Sc7MoN8 in P4/mmm by PBEsol => largest atomic moment 0.27 μB, magnetisation 0.00 T, size of the spin polarisation at Fermi level 0.00 %, lead of parallel spins over the best other order -22 meV per magnetic atom
Na₂Zn(SeO₄)₂·2H₂O in P-1 by r2SCAN => quadrupole coupling size (Zn) 14.3 MHz, highest NQR line (Zn) 4.14 MHz, field gradient Vzz (Se) -3.16 ×10²¹ V/m², field gradient's asymmetry (Se) 0.30
Nb₁₃Rh₃ in Amm2 by r2SCAN => unscreened plasma energy of free electrons 4.41 eV, least unscreened plasma energy over polarisations 4.18 eV, lowest plasmon 10.54 eV, plasmonic quality −ε1/ε2 at 633 nm 0.37, sunlight absorbed by an opaque piece 30 %, daylight through a 10 nm film 15 %
ZnInSbTe in R3m by r2SCAN+rVV10 => bulk modulus 47 GPa
Ca₂SnSe₃ in P-3m1 by r2SCAN => magnetic moment 0.00 μB/atom
Y₄ScRu₅ in P4/mmm by r2SCAN => mean interband ε2 from 800 to 2500 nm 10
Sn₆SiO₈ in F-43m, at 7.5 GPa by HISS => lowest optical phonon at the zone centre (negative if imaginary) -102.1 cm⁻¹
CaNbVIr₂ in I-4m2 by r2SCAN => site moments (Nb) -0.09 μB, site moments (V) 0.38 μB, site moments (Ir) -0.04 μB
SnPbMg₂Se₂Te₂ in P3m1, superlattice period 1 + 1 by r2SCAN0 => calculated band gap 2.23 eV
MgS in R3m by r2SCAN => static dielectric constant 6.3 [lab value: MgS (rock salt, Fm-3m): static permittivity = 11]
ScAgO₂ in P6₃/mmc, -0.5% (0001) biaxial strain by PET-OMAD-S (machine-learned potential) => mean lattice thermal conductivity at 300 K 17.02 W/(m K), lattice thermal conductivity across the c axis at 300 K 15.85 W/(m K), lattice thermal conductivity along the c axis at 300 K 19.38 W/(m K), mean lattice thermal conductivity at 300 K with a single isotope of each element 17.07 W/(m K)
SrPtCu in P-6m2 by PET-OMAD-S (machine-learned potential) => lowest optical phonon at the zone centre (negative if imaginary) 104.3 cm⁻¹
Ag₂GeP₂ in I-42d by r2SCAN with spin–orbit coupling (remark: The undoped crystal's own electrons and holes change the coefficient by 10 μV/K or more up to 10¹⁹ per cm³ at 300 K, up to 10¹⁹ at 600 K and up to 10²⁰ at 900 K, and the second set's often at heavier doping and lower temperature too. Those values, of which some even have their sign reversed, hang on the overlap, and on giving electrons and holes the same relaxation time. r2SCAN can close a real gap. HSE06 gives these bands a gap of 0.19 eV) => undoped conductivity over relaxation time (a, 300 K) 1.4 ×10¹⁸ per Ω m s, undoped conductivity over relaxation time (a, 600 K) 2.7 ×10¹⁸ per Ω m s, undoped conductivity over relaxation time (a, 900 K) 4.4 ×10¹⁸ per Ω m s, undoped conductivity over relaxation time (c, 300 K) 2.0 ×10¹⁸ per Ω m s, undoped conductivity over relaxation time (c, 600 K) 3.3 ×10¹⁸ per Ω m s, undoped conductivity over relaxation time (c, 900 K) 4.6 ×10¹⁸ per Ω m s
Ti₃RePd₂ in P4/mmm by LDA => volume 14.8 Å³/atom
Ba2HfO4 in I4/mmm by PBE0 => static dielectric constant 30.6
La2NiScSe5 in Cmc21 by r2SCAN => states at the Fermi level 0.10 per eV per atom